Computed values

compound	symmetry	experimental value	method	mean phonon frequency [cm-1]	Debye temperature of the mean phonon frequency [K]	widest phonon gap [cm-1]	zero point energy [meV/atom]	isochoric specific heat at 298 K [J/(g K)]
chalcopyrite CdGeAs2	I-42d	Debye temperature = 257 K (chalcopyrite, 4.2 K, from elastic constants)	r2SCAN+rVV10	159	306	30	29.6	0.281